DFT results

Al3RuLa [P63/mmc, hexagonal] | DFT-r2SCAN | ε_1 at 633 nm 6.1 | imaginary part of the relative permittivity at 633 nm 18
Au2HoSi2 [I4/mmm, tetragonal] | DFT-r2SCAN | ε_1 at 633 nm 4.6 | imaginary part of the relative permittivity at 633 nm 16
Pd4PtCu7 [P-3m1] | DFT-r2SCAN | ε_1 at 633 nm -13 | imaginary part of the relative permittivity at 633 nm 16
Mn4GeC2As [P-6m2, hexagonal] | DFT-r2SCAN | ε_1 at 633 nm 5.6 | imaginary part of the relative permittivity at 633 nm 21
AlCu3La3 [Cmcm, orthorhombic] | DFT-r2SCAN | ε_1 at 633 nm -9.1 | imaginary part of the relative permittivity at 633 nm 19
LaYIr4 [F-43m] | DFT-r2SCAN | ε_1 at 633 nm -15 | imaginary part of the relative permittivity at 633 nm 35
Ta3Al [Cmcm] | DFT-r2SCAN | ε_1 at 633 nm 0.96 | imaginary part of the relative permittivity at 633 nm 25
SrCaSb2As2 [Pm] | r²SCAN+rVV10 | ε_1 at 633 nm -7.6 | imaginary part of the relative permittivity at 633 nm 14
SnAuPdY [F-43m, cubic] | DFT-r2SCAN | ε_1 at 633 nm -13 | imaginary part of the relative permittivity at 633 nm 8.9
Nb5Ga2Sb [I4/mcm] | DFT-r2SCAN | ε_1 at 633 nm 4.7 | imaginary part of the relative permittivity at 633 nm 21
Ru3W [Pmmn, orthorhombic] | DFT-r2SCAN | ε_1 at 633 nm 0.21 | imaginary part of the relative permittivity at 633 nm 36
InNi12Sb3 [P4/mmm, tetragonal] | DFT-r2SCAN | ε_1 at 633 nm -12 | imaginary part of the relative permittivity at 633 nm 20
NiMn3Hf2 [R-3m, rhombohedral] | DFT-r2SCAN | ε_1 at 633 nm 0.08 | imaginary part of the relative permittivity at 633 nm 27
AuYSi2 [Cmcm, orthorhombic] | DFT-r2SCAN | ε_1 at 633 nm 0.71 | imaginary part of the relative permittivity at 633 nm 21
PdTiHf2 [P4/mmm, tetragonal] | DFT-r2SCAN | ε_1 at 633 nm -9.9 | imaginary part of the relative permittivity at 633 nm 21
Ga2VTi [P4/mmm, tetragonal] | DFT-r2SCAN | ε_1 at 633 nm 3.2 | imaginary part of the relative permittivity at 633 nm 19
SnIn3Ir [C2/m, monoclinic] | DFT-r2SCAN | ε_1 at 633 nm -5.6 | imaginary part of the relative permittivity at 633 nm 17
AgTe2Se3 [I4/mmm, tetragonal] | r²SCAN+rVV10 | ε_1 at 633 nm -15 | imaginary part of the relative permittivity at 633 nm 8.9
GaInPt2 [P21/m, monoclinic] | DFT-r2SCAN | ε_1 at 633 nm -2.5 | imaginary part of the relative permittivity at 633 nm 14
Ni4S [P-421c] | DFT-r2SCAN | ε_1 at 633 nm 5.2 | imaginary part of the relative permittivity at 633 nm 19
BiNd2O2 [I4/mmm, tetragonal] | DFT-r2SCAN | ε_1 at 633 nm 1.7 | imaginary part of the relative permittivity at 633 nm 0.39
SnDyGe [Cmcm, orthorhombic] | DFT-r2SCAN | ε_1 at 633 nm -1.9 | imaginary part of the relative permittivity at 633 nm 18
AlFeMoLi [F-43m, cubic] | DFT-r2SCAN | ε_1 at 633 nm -6.6 | imaginary part of the relative permittivity at 633 nm 37
Y4PdAl [F-43m] | DFT-r2SCAN | ε_1 at 633 nm -2.7 | imaginary part of the relative permittivity at 633 nm 19